H1 Rh3 Sn1 (Pm-3m) by r2SCAN => field gradient Vzz (Rh) -2.27 ×10²¹ V/m², field gradient's asymmetry (Rh) 0.00, field gradient Vzz (Sn) 0.00 ×10²¹ V/m², field gradient Vzz (H) 0.00 ×10²¹ V/m²
Al1 La2 Mg3 Pt2 (Cm) by r2SCAN => field gradient Vzz (Al) 1.22 ×10²¹ V/m², field gradient's asymmetry (Al) 0.40, quadrupole coupling size (Al) 4.32 MHz, highest NQR line (Al) 1.26 MHz
YBiTeO6 (P-31c) by r2SCAN => field gradient Vzz (Y) 10.6 ×10²¹ V/m², field gradient's asymmetry (Y) 0.00, field gradient Vzz (Bi) -1.64 ×10²¹ V/m², field gradient's asymmetry (Bi) 0.00, quadrupole coupling size (Bi) 16.7 MHz, highest NQR line (Bi) 2.79 MHz
As1 Fr1 Li2 (Pmmn) by r2SCAN+rVV10 => field gradient Vzz (As) 5.63 ×10²¹ V/m², field gradient's asymmetry (As) 0.48, quadrupole coupling size (As) 42.3 MHz, highest NQR line (As) 22.0 MHz
Hf2 Mo1 Sb1 (P4/mmm) by r2SCAN => field gradient Vzz (Hf) -9.70 ×10²¹ V/m², field gradient's asymmetry (Hf) 0.00, quadrupole coupling size (Hf) 790 MHz, highest NQR line (Hf) 169 MHz, field gradient Vzz (Mo) 12.3 ×10²¹ V/m², field gradient's asymmetry (Mo) 0.00
MgV4O10·4H2O (P-1) by r2SCAN+U => field gradient Vzz (Mg) 0.98 ×10²¹ V/m², field gradient's asymmetry (Mg) 0.29, quadrupole coupling size (Mg) 4.71 MHz, highest NQR line (Mg) 1.39 MHz
Ca1 Ni3 O14 P4 (P2_1/c) by r2SCAN+U => field gradient Vzz (Ca) -2.35 ×10²¹ V/m², field gradient's asymmetry (Ca) 0.66, quadrupole coupling size (Ca) 2.32 MHz, highest NQR line (Ca) 0.474 MHz
In1 Te2 Ti1 (R3m) by r2SCAN+rVV10 => field gradient Vzz (In) -1.43 ×10²¹ V/m², field gradient's asymmetry (In) 0.00, quadrupole coupling size (In) 26.7 MHz, highest NQR line (In) 4.44 MHz, field gradient Vzz (Ti) -1.92 ×10²¹ V/m², field gradient's asymmetry (Ti) 0.00
Cd1 Cs1 Cu1 F6 (Imma) by r2SCAN => field gradient Vzz (Cs) -1.04 ×10²¹ V/m², field gradient's asymmetry (Cs) 0.68, quadrupole coupling size (Cs) 0.086 MHz, highest NQR line (Cs) 0.017 MHz, field gradient Vzz (Cu) 4.97 ×10²¹ V/m², field gradient's asymmetry (Cu) 0.01
Cs2UCl6 (P-3m1) by r2SCAN+U => field gradient Vzz (Cs) -0.26 ×10²¹ V/m², field gradient's asymmetry (Cs) 0.00, quadrupole coupling size (Cs) 0.022 MHz, highest NQR line (Cs) 0.005 MHz, field gradient Vzz (Cl) 3.52 ×10²¹ V/m², field gradient's asymmetry (Cl) 0.30
Al9 Pt3 Y1 (R32) by r2SCAN => field gradient Vzz (Y) 0.67 ×10²¹ V/m², field gradient's asymmetry (Y) 0.00
Ca2SnP (Cmcm) by r2SCAN+rVV10 => field gradient Vzz (Sn) -6.03 ×10²¹ V/m², field gradient's asymmetry (Sn) 0.28, field gradient Vzz (P) 1.90 ×10²¹ V/m², field gradient's asymmetry (P) 0.73
Ag4 Al1 Li4 (I4/mmm) by r2SCAN => field gradient Vzz (Li) -0.03 ×10²¹ V/m², field gradient Vzz (Ag) 5.06 ×10²¹ V/m², field gradient's asymmetry (Ag) 0.91, field gradient Vzz (Al) 0.97 ×10²¹ V/m², field gradient's asymmetry (Al) 0.00, quadrupole coupling size (Al) 3.44 MHz
Au2 Na1 Rb3 Sb2 (Pm) by r2SCAN+rVV10 => field gradient Vzz (Na) 0.159 ×10²¹ V/m², field gradient's asymmetry (Na) 0.76, quadrupole coupling size (Na) 0.400 MHz, highest NQR line (Na) 0.219 MHz
Fe2 Mg1 O8 P2 (P1) by r2SCAN+U => field gradient Vzz (Mg) 2.91 ×10²¹ V/m², field gradient's asymmetry (Mg) 0.41, quadrupole coupling size (Mg) 14.0 MHz, highest NQR line (Mg) 4.07 MHz
Al3 Nb2 Rh1 (P6_3/mmc) by r2SCAN => field gradient Vzz (Nb) -0.41 ×10²¹ V/m², field gradient's asymmetry (Nb) 0.00, quadrupole coupling size (Nb) 3.18 MHz, highest NQR line (Nb) 0.529 MHz, field gradient Vzz (Rh) 3.33 ×10²¹ V/m², field gradient's asymmetry (Rh) 0.00
Ca1 La1 Mg10 (Pmmm) by r2SCAN => field gradient Vzz (Ca) 0.98 ×10²¹ V/m², field gradient's asymmetry (Ca) 0.29, quadrupole coupling size (Ca) 0.966 MHz, highest NQR line (Ca) 0.205 MHz, field gradient Vzz (La) 1.50 ×10²¹ V/m², field gradient's asymmetry (La) 0.42
Mg1 Zn2 Zr2 (Cmmm) by r2SCAN => field gradient Vzz (Mg) -0.68 ×10²¹ V/m², field gradient's asymmetry (Mg) 0.49, quadrupole coupling size (Mg) 3.29 MHz, highest NQR line (Mg) 0.948 MHz, field gradient Vzz (Zr) -9.15 ×10²¹ V/m², field gradient's asymmetry (Zr) 0.16
In4 Ru1 Sr1 (Cmcm) by r2SCAN => field gradient Vzz (Sr) 3.99 ×10²¹ V/m², field gradient's asymmetry (Sr) 0.21, quadrupole coupling size (Sr) 29.5 MHz, highest NQR line (Sr) 4.89 MHz, field gradient Vzz (Ru) -3.33 ×10²¹ V/m², field gradient's asymmetry (Ru) 0.44
Cu2 Ir3 Sr1 (P6/mmm) by r2SCAN => field gradient Vzz (Sr) 0.38 ×10²¹ V/m², field gradient's asymmetry (Sr) 0.00, quadrupole coupling size (Sr) 2.79 MHz, highest NQR line (Sr) 0.464 MHz, field gradient Vzz (Cu) -4.47 ×10²¹ V/m², field gradient's asymmetry (Cu) 0.00
SrRh3Si2 (Imma) by r2SCAN => field gradient Vzz (Sr) 8.62 ×10²¹ V/m², field gradient's asymmetry (Sr) 0.12, quadrupole coupling size (Sr) 63.6 MHz, highest NQR line (Sr) 10.6 MHz, field gradient Vzz (Si) -3.29 ×10²¹ V/m², field gradient's asymmetry (Si) 0.68
Y2ZrRu3 (Cmmm) by r2SCAN => field gradient Vzz (Zr) 0.90 ×10²¹ V/m², field gradient's asymmetry (Zr) 0.13, quadrupole coupling size (Zr) 3.85 MHz, highest NQR line (Zr) 1.15 MHz
F6 Ir1 Rb1 Tl1 (P-31c) by r2SCAN => field gradient Vzz (Rb) 1.86 ×10²¹ V/m², field gradient's asymmetry (Rb) 0.02, quadrupole coupling size (Rb) 6.00 MHz, highest NQR line (Rb) 3.00 MHz, field gradient's asymmetry (Tl) 0.54
La3Sb2As (Immm) by r2SCAN+rVV10 => field gradient Vzz (Sb) -0.54 ×10²¹ V/m², field gradient's asymmetry (Sb) 0.39, quadrupole coupling size (Sb) 7.11 MHz, highest NQR line (Sb) 2.07 MHz, field gradient Vzz (As) 2.06 ×10²¹ V/m², field gradient's asymmetry (As) 0.23